| Formula | Space group | Case | Functional | Molecular-field Néel point (HSE06 fit to ordered spin states) [K] | Paramagnetic Curie temperature θp by energy-mapping analysis with HSE06 [K] | Width of the magnon spectrum from mapping HSE06 energies of magnetic orders onto a spin model [meV] | HSE06 magnon velocity vm by the energy-mapping method [km/s] |
|---|---|---|---|---|---|---|---|
| BaFe2O4 | Cmc21 | transition: Néel | HSE06 fit to orders | 1297 | -1310 | 135 | 37.6 |
| FeTiO3F | Cc | transition: Néel | HSE06 fit to orders | 422 | -495 | 45 | 14.9 |